Calculated properties

[DFT-HSE06] InMg₂PN₄ (No. 31), missing indium atom (VIn) (remark: further charges may be stable): charge-state transition level (3+/1-) referenced to the VBM = 0.93 eV, charge-state transition level (3+/1-) under the CBM = 2.28 eV, charge-state transition level (1-/2-) referenced to the VBM = 1.54 eV, charge-state transition level (1-/2-) under the CBM = 1.68 eV, charge-state transition level (2-/3-) referenced to the VBM = 2.17 eV, charge-state transition level (2-/3-) under the CBM = 1.04 eV
[DFT-HSE06] ordered Ga₀.₂₅Al₀.₇₅N (No. 31), nitrogen-on-aluminum antisite (NAl), Wyck. 2a, frac. coords. 0 0.83 0.5: charge-state transition level (2+/1+) referenced to the VBM = 1.27 eV, charge-state transition level (2+/1+) under the CBM = 3.70 eV, charge-state transition level (1+/0) referenced to the VBM = 2.25 eV, donor ionization energy (1+/0) = 2.71 eV, acceptor ionization energy (0/1-) = 2.70 eV, charge-state transition level (0/1-) under the CBM = 2.27 eV